EAM (force field) predicts that PdPb<sub>4</sub> (space group Ccce) has a volume of the conventional unit cell (20 atoms) of 578.5 Å³ and a volume per atom of 28.92 Å³.